Calculations on NaFeIn2F6 (Fm-3m, cubic) with r2SCAN+U yield a maximum spin moment within an atomic sphere of 4.09 μ_B.

Calculations on TcSe3O4 (Pm) with r2SCAN+rVV10 yield an average electron effective mass of 0.66 m0.

Calculations on Ba6N3Br2Cl (P-3m1, trigonal) with r2SCAN+rVV10 yield an average QTAIM charge of Ba of 1.35 e, an average QTAIM charge of N of -1.86 e, an average QTAIM charge of Br of -0.82 e and an average QTAIM charge of Cl of -0.85 e.

With r²SCAN, we obtain for Mo3FeB3 (Cmcm, orthorhombic) a bulk modulus K of 300 GPa.

Calculations on EuRhAl4Si2 (P4/mmm) with r²SCAN yield a plasma frequency of 3.27 eV, a square root of the mean-square Fermi velocity of 5.07 ×10⁵ m/s, a bulk resistivity × electron mean free path of 26.1 ×10⁻¹⁶ Ω m², a minimum plasma energy ħω_p of 2.93 eV, an ωp,max of 3.42 eV and a ρλ product along the best axis of 24.2 ×10⁻¹⁶ Ω m².

Calculations on CaTc2O8 (P-3m1, trigonal) with vdW-DF2 (remark: doubtful) yield a hole effective mass mh* harmonically averaged over directions of 3.998 m0.

Calculations on BaAlOsO6 (P312, trigonal) with HSE yield a computed band gap of 1.82 eV.

Calculations on TiRhPdPt (Pmmm, orthorhombic) with r²SCAN yield a V/N of 14.5 Å³/atom.